Calculated properties

When LiCo4P12 (lithium cobalt phosphide) (Im-3) is calculated with r²SCAN, the conventional cell volume (Z = 2) is 460.0 Å³. When famatinite-type In3GaAs4 (I-42m) is calculated with r²SCAN, the conventional cell volume is 431.2 Å³ and the number of formula units Z is 2. We ran r²SCAN on MgCu2Zn3 (Cmmm) and found that its conventional cell volume (12 atoms) is 176.7 Å³. We ran r2SCAN+rVV10 on RhTh2Br2 (rhodium thorium bromide) (R-3m) and found that its conventional cell volume (hexagonal axes) is 451.9 Å³, its number of atoms in the cell is 15 and its volume per atom is 30.13 Å³. We ran PBEsol on ScZr2 (I4/mmm) and found that its conventional cell volume (Z = 2) is 134.8 Å³. We ran CHGNet 0.3.0 (machine-learned potential) on SmCsSe2 (R-3m) and found that its conventional cell volume (hexagonal axes) is 416.7 Å³, its number of formula units Z is 3 and its volume per atom is 34.73 Å³. When Cd2BiBr (cadmium bismuth bromide) (P-6m2) is calculated with LDA, the conventional cell volume is 108.0 Å³, the number of formula units Z is 1 and the volume per atom is 26.99 Å³. When NbWMoSe6 (niobium tungsten molybdenum selenide) (Cm) is calculated with r2SCAN+D3(BJ), the conventional cell volume is 374.9 Å³ and the number of formula units Z is 2. When NaBeSb (sodium beryllium antimonide) (P63/mmc) is calculated with r²SCAN, the conventional cell volume (Z = 2) is 138.9 Å³ and the volume per atom is 23.15 Å³. We ran MACE-MPA-0 (machine-learned potential) on intermetallic BaZrAu4Al4 (P4mm) and found that its conventional cell volume is 207.4 Å³ and its number of atoms in the cell is 10. We ran PBEsol on TiVMo2N4 (P3m1) and found that its conventional cell volume is 74.85 Å³, its number of formula units Z is 1 and its volume per atom is 9.356 Å³. When intermetallic CuMg5 (P4/mmm) is calculated with BEEF-vdW, the conventional cell volume is 123.5 Å³ and the number of formula units Z is 1.